Computed values

PuCl<sub>3</sub> (plutonium chloride) (P6<sub>3</sub>/mmc, hexagonal)
functional: r2SCAN
conventional cell volume: 186.5 Å³
number of formula units Z: 2

Sr3CaN4H2 (P1)
functional: r2SCAN
conventional cell volume: 171.3 Å³
number of formula units Z: 1
volume per atom: 17.13 Å³